formula	space group	method	bulk modulus K [GPa]
FeCo7	Im-3m	DFT (r2SCAN)	208
Ag2ZnCl4	I-4	DFT (PBEsol)	13